According to r2SCAN+rVV10 with HSE06 band edges, Cs2ZrCl6(111) (Fm-3m) covered by RbNdSe2(0001) (R-3m) (remark: 4f levels left out) has a valence band lineup (RbNdSe2 measured from Cs2ZrCl6) of 4.08 eV and a conduction band lineup (RbNdSe2 measured from Cs2ZrCl6) of 1.66 eV.
According to r²SCAN, MoRu3V12 in No. 123 has an electron occupation of the 3d subshell per vanadium atom of 3.9, a band center ε_3d − EF of occupied V states of -1.62 eV, an electron occupation of the 4d subshell per molybdenum atom of 5.5, a band center ε_4d − EF of occupied Mo states of -2.27 eV, an electron occupation of the 4d subshell per ruthenium atom of 7.3 and a band center ε_4d − EF of occupied Ru states of -3.21 eV.
At the r²SCAN level, the (110) surface of V7S8 in P-1 (ending in half a plane of V over 2 S, V, VS2 and 2 V) shows a WF of 4.14 eV.
At the HSE level, Cu3O12Ta2Ti2 in No. 12 shows a maximum magnitude of the atomic-sphere moment μ(Cu) of 0.74 μB.
According to r²SCAN, BPdRh2Y in No. 123 (remark: metallic, and in good metals electrons carry most of the heat) has a ratio of bulk to shear moduli (K/G) of 2.35, a longitudinal sound velocity vL of 5.60 km/s, a transverse sound velocity of 2.92 km/s, an average sound velocity of 3.27 km/s, a TD of 396 K and a theoretical minimum κL of 1.1 W/m·K.
At the r2SCAN+U level, CrGaGeO6 in No. 102 (temperature: 600 K) shows an a-axis lattice thermal conductivity of 4.9 W/m·K, a κL,b of 4.9 W/m·K and a c-axis lattice thermal conductivity of 6.3 W/m·K.
According to HISS+SOC, the (010) face of double perovskite strontium yttrium tantalate (11.7 Å thick layer) has a surface electron affinity of 1.57 eV.
At the r²SCAN level, Ga2SnSrZn in No. 44 shows an electric field gradient (EFG) Vzz at strontium nuclei of 1.52 ×10²¹ V/m², an EFG asymmetry parameter η at the Sr site of 0.20, a magnitude of CQ(Sr) of 11.2 MHz, a highest pure quadrupole resonance frequency of strontium of 1.87 MHz, an electric field gradient (EFG) Vzz at zinc nuclei of -2.87 ×10²¹ V/m² and an EFG asymmetry parameter η at the Zn site of 0.13.
At the Boltzmann equation in PET-MAD, on a structure that the potential relaxed and DFT didn't level, BiAu2SbTe2 in Cc (temperature: 300) shows a κC/(κP + κC) at 300 K (phonon BTE, ML potential) of 7.19 %, a fraction of the scattering of heat-carrying phonons arising from four-phonon (4ph) processes at 300 K in a Boltzmann transport calculation with a machine learning interatomic potential (MLIP) of 14.0 %, a phonon MFP at 50% of cumulative κL at 300 K from the Boltzmann transport equation with an MLIP of 20.6 nm, a MLIP lattice thermal conductivity in the a direction at 300 K from the phonon BTE of 1.13 W/m·K, a lattice thermal conductivity κb at 300 K from BTE calculations with an ML potential of 0.62 W/m·K and a lattice contribution to the c-axis thermal conductivity at 300 K from Boltzmann transport theory with a machine learning potential (MLP) of 1.09 W/m·K.
According to r²SCAN, AsPSnZn in No. 24 (temperature: 600 K) has an a-axis lattice thermal conductivity of 11 W/m·K, a κL,b of 11 W/m·K and a c-axis lattice thermal conductivity of 10 W/m·K.
According to HSE, HfMgO6ScY in No. 146 has a theoretical direct band gap of 6.366 eV.
According to r²SCAN, Al5NaO12Ti2 in No. 55 has a mean Bader charge on sodium atoms of 0.89 e, a mean Bader charge on aluminum atoms of 2.58 e, a mean Bader charge on titanium atoms of 2.33 e and a mean Bader charge on oxygen atoms of -1.54 e.
According to r²SCAN, cubic perovskite calcium titanium oxide has a theoretical energy band gap of 2.31 eV. As measured, CaTiO3 (perovskite, Pnma) has a band gap of 3.5 eV (approximate).
At the r2SCAN with HSE06 band edges level, a strontium dopant on a silver site (SrAg) in AGGS in No. 82 shows a (-/3-) defect level above the top of the valence band of 2.95 eV and a (-/3-) defect level below the bottom of the conduction band of 0.12 eV.
At the r²SCAN level, Pt5Pu in No. 191 shows a ΔEf of -0.68 eV atom⁻¹. As measured, Pt5Pu (phase not stated) has a formation enthalpy of -265 kJ/mol (298 K, Knudsen effusion mass spectrometry).
According to r2SCAN+rVV10, the (010) face of K2SnTe4Zr in No. 13 has a surface energy σ of 0.36 J m-2.
According to HSE, Ba4Hf3O12 in No. 15 has a theoretical energy band gap of 4.59 eV.
At the r²SCAN level, kyanite (Al2O5Si) (-3.6% biaxial strain parallel to (100)) shows an electron effective mass m* of 0.43 m₀.
According to r2SCAN+U, AgAsO5V in No. 14 has an energy above the convex hull of 0.0 meV/atom and a mass density of 5.35 g cm⁻³.
At the GGA-PBEsol level, Al3In3NP5 in No. 156 (at a pressure of 4.5 GPa) shows a min. optical phonon freq. at Γ (imag. as negative) of 34.44 cm⁻¹.
At the r²SCAN level, BeGe2Na2O6 in No. 43 shows an energy above the convex hull of 0.0 meV/atom, a cohesive energy of the solid of 4.92 eV atom⁻¹ and a mass density of 3.59 g cm⁻³.
At the r²SCAN level, Al2Pd4YZn in No. 166 shows an interband contribution to ε2 at 3 eV of 5.7 and an interband contribution to ε2 at 5 eV of 6.5.
According to r²SCAN, Co3Fe in No. 2 has a C44 of 139 GPa, a C55 of 122 GPa, a C66 of 130 GPa, a C14 of -10.4 GPa, a C15 of 43.1 GPa and a C16 of 24.8 GPa.
According to PET-OMAD-S (machine-learned potential), AgCd3La2 in No. 187 (remark: without LO-TO splitting) has a highest phonon wavenumber at q = 0 (without LO–TO splitting) of 132 cm⁻¹.
At the r2SCAN+rVV10 with HSE06 band edges level, Au(001)/SnO2(110) shows a Schottky barrier Φn of 0.03 eV. As measured, Au on SnO2 has a Schottky barrier for electrons of 0.98 eV (298 K, photoresponse).
At the r²SCAN level, Au4Ba2CuGa3 in No. 115 shows a N_5d(EF) of Ba in states/(eV·Ba atom) of 0.62, a N_3d(EF) of Cu in states/(eV·Cu atom) of 0.095, a N_5d(EF) of Au in states/(eV·Au atom) of 0.10, a N_4s(EF) of Ga in states/(eV·Ga atom) of 0.057 and a N_4p(EF) of Ga in states/(eV·Ga atom) of 0.88.
At the r²SCAN level, AlCa2Ni4Sn3 in No. 115 shows a DOS at the Fermi level of 0.60 per eV per atom.
At the a learned potential, harmonic, on a structure that the potential relaxed and DFT didn't level, As12Hg4Mg8SnSr5 in No. 12 (element: Sn) shows a lowest Γ-point optical phonon frequency from a machine-learned potential (negative if imaginary) of -9 cm⁻¹, an ω_max(Γ) (MLIP, no LO-TO splitting) of 293 cm⁻¹, a lowest phonon frequency at cell-doubling wavevectors from a machine-learning potential (negative if imaginary) of -10 cm⁻¹, a MLIP minimum phonon frequency ω_min (negative if imaginary, otherwise 0) of -10 cm⁻¹ and a phonon ω_max (MLIP) of 304 cm⁻¹.
According to r²SCAN, the (11-20) surface of KMo6S8 in R-3 (ending in S over MoS) has a direction-averaged surface stress (tensile positive) of 0.0 N/m.
According to r²SCAN, F6PdSr in No. 166 has an ab-plane hole mass of 4.1 m₀ and a m*h,∥c of 12 m₀.
At the HSE level, Br6Li2Pt in No. 162 shows a theoretical energy band gap of 2.71 eV.
At the PBEsol+DMFT at 600 K with a fixed double counting, paramagnetic level, BeCo2 in No. 140 (double counting: fixed, bands: pbesol, kelvin: 600) shows a paramagnetic DMFT band gap of 0.0 eV, a DMFT mass enhancement of 1.95, a DMFT electronic specific heat coefficient per formula unit of 50.4 mJ/(mol K²), a largest dynamically screened local magnetic moment along a single axis in the paramagnetic phase (DMFT) of 0.60 μB and a largest DMFT instantaneous on-site magnetic moment (z component) of 1.48 μB.